DFT results

[DFT (r2SCAN)] Mg3NiPd2In3 [P-62m]: field gradient Vzz (Mg) = -0.65 ×10²¹ V/m², field gradient's asymmetry (Mg) = 0.76, quadrupole coupling size (Mg) = 3.10 MHz, highest NQR line (Mg) = 0.854 MHz, field gradient Vzz (Ni) = 2.27 ×10²¹ V/m², field gradient's asymmetry (Ni) = 0.00
[MACE-MPA-0 (machine-learned potential)] Sc3In3BN7 [#160]: lowest optical phonon at the zone centre (negative if imaginary) = -631.4 cm⁻¹